DFT results

Pb₃Eu₅ [I4/mcm] by r²SCAN => d ln μ/d ln V of the magnetic moment μ 0.01, bulk modulus B 30.8 GPa
Y3Ni8Ir [R-3m] by r²SCAN => d ln μ/d ln V of the magnetic moment μ 2.58, bulk modulus B 153 GPa
SnRuNiMn [F-43m] by r²SCAN => d ln μ/d ln V of the magnetic moment μ 0.23, bulk modulus B 176 GPa
InFe₄Zr [F-43m] by r²SCAN => d ln μ/d ln V of the magnetic moment μ 1.11, bulk modulus B 115 GPa
V5Ru6Zn [Immm] by r²SCAN => d ln μ/d ln V of the magnetic moment μ 5.68, bulk modulus B 254 GPa
AlMn₅Nb₄ [P4/mmm] by r²SCAN => d ln μ/d ln V of the magnetic moment μ 1.01, bulk modulus B 170 GPa
Fe₂EuBaO₅ [P4/mmm] by r2SCAN+U => d ln μ/d ln V of the magnetic moment μ 0.13, bulk modulus B 136 GPa
LaSr₇ [Fm-3m] by r²SCAN => d ln μ/d ln V of the magnetic moment μ 0.61, bulk modulus B 13.6 GPa